When Sr6IrPt (space group Amm2) is calculated with r2SCAN+rVV10, the density of states at the Fermi level is 0.60 per eV per atom.
We ran r²SCAN on Al<sub>3</sub>LaSi<sub>2</sub> (space group P6/mmm) and found that its density of states at the Fermi level is 0.47 per eV per atom.
When Co<sub>2</sub>Pt<sub>3</sub>Rh (space group Cmmm) is calculated with r²SCAN, the density of states at the Fermi level is 0.67 per eV per atom.
When AsTi<sub>3</sub> (space group P4<sub>2</sub>/n) is calculated with r²SCAN, the density of states at the Fermi level is 0.60 per eV per atom.
We ran r2SCAN+rVV10 on 1T-NiTe2 (space group P-3m1) and found that its density of states at the Fermi level is 0.52 per eV per atom.
We ran r²SCAN on Ag<sub>2</sub>AuMg<sub>3</sub>Sc<sub>2</sub> (space group P-4m2) and found that its density of states at the Fermi level is 0.52 per eV per atom.
We ran r²SCAN on CaGePt (space group Imm2) and found that its density of states at the Fermi level is 0.33 per eV per atom.
We ran r²SCAN on La6Rh2In (space group C2/m) and found that its density of states at the Fermi level is 0.79 per eV per atom.
We ran r²SCAN on RhTiZn<sub>2</sub> (space group Pmmn) and found that its density of states at the Fermi level is 0.45 per eV per atom.
When FeAl (space group Cm) is calculated with r²SCAN, the density of states at the Fermi level is 0.36 per eV per atom.
We ran r²SCAN on Nb3Rh3Pt2 (space group Pmmm) and found that its density of states at the Fermi level is 0.57 per eV per atom.
When Ni<sub>2</sub>PtSr (space group R-3m) is calculated with r²SCAN, the density of states at the Fermi level is 0.64 per eV per atom.
When ordered Zr<sub>0.5</sub>Ti<sub>0.5</sub>N (space group I4<sub>1</sub>/amd) is calculated with r²SCAN, the density of states at the Fermi level is 0.41 per eV per atom.
When Bi<sub>5</sub>InLa<sub>2</sub> (space group Cmmm) is calculated with r2SCAN+rVV10, the density of states at the Fermi level is 0.53 per eV per atom.
When Mn<sub>6</sub>Ti<sub>5</sub>V (space group Immm) is calculated with r²SCAN, the density of states at the Fermi level is 0.83 per eV per atom.
We ran r²SCAN on CeRhIrGe2 (space group P4/nmm) and found that its density of states at the Fermi level is 0.66 per eV per atom.
We ran r²SCAN on AgGa<sub>6</sub>La (space group P4/mmm) and found that its density of states at the Fermi level is 0.21 per eV per atom.
When Mg3WPd12 (space group P4/mmm) is calculated with r²SCAN, the density of states at the Fermi level is 0.67 per eV per atom.
We ran r²SCAN on Y4AuTeS2 (space group P2/m) and found that its density of states at the Fermi level is 0.48 per eV per atom.
When AuCl<sub>6</sub>Cu<sub>2</sub> (space group C2/c) is calculated with r2SCAN+U+rVV10, the density of states at the Fermi level is 0.61 per eV per atom.
When Ag<sub>2</sub>Ga<sub>3</sub>Mg (space group Cmmm) is calculated with r²SCAN, the density of states at the Fermi level is 0.34 per eV per atom.
When Ge<sub>4</sub>Ir<sub>5</sub>Sr<sub>2</sub> (space group Fmmm) is calculated with r²SCAN, the density of states at the Fermi level is 0.38 per eV per atom.
When AgAu<sub>4</sub>CaIn<sub>2</sub> (space group R-3m) is calculated with r²SCAN, the density of states at the Fermi level is 0.37 per eV per atom.
We ran r²SCAN on AsMnNi<sub>6</sub> (space group P4/mmm) and found that its density of states at the Fermi level is 0.55 per eV per atom.
We ran r²SCAN on Al<sub>2</sub>LiRh (space group Fm-3m) and found that its density of states at the Fermi level is 0.35 per eV per atom.
When Fe<sub>7</sub>Ge<sub>6</sub>Sc<sub>4</sub> (space group Im-3m) is calculated with r²SCAN, the density of states at the Fermi level is 0.60 per eV per atom.
When Bi<sub>4</sub>La<sub>3</sub>Ni<sub>3</sub> (space group I-43d) is calculated with r²SCAN, the density of states at the Fermi level is 0.94 per eV per atom.
When Sc4CoRh (space group C2/c) is calculated with r²SCAN, the density of states at the Fermi level is 0.63 per eV per atom.
When GaPd<sub>6</sub>Sc<sub>2</sub> (space group R-3m) is calculated with r²SCAN, the density of states at the Fermi level is 0.31 per eV per atom.
We ran r²SCAN on Al<sub>2</sub>CuV (space group P4/mmm) and found that its density of states at the Fermi level is 0.33 per eV per atom.
We ran r²SCAN on RhPd3Pt4 (space group Immm) and found that its density of states at the Fermi level is 1.18 per eV per atom.
When SrRuRhAs2 (space group I-4m2) is calculated with r²SCAN, the density of states at the Fermi level is 0.36 per eV per atom.